r2SCAN with HSE06 band edges run on CuInSeS (Cc), Cu on In's site, in the growth that favours it most finished: formation energy with Fermi level at valence band top (charge 0) = 1.52 eV, formation energy with Fermi level at valence band top (charge -1) = 1.57 eV, formation energy with Fermi level at valence band top (charge -2) = 2.03 eV